Ba3Al3P5 (space group R-3c); HSE06 hybrid DFT; theoretical band gap 2.1 eV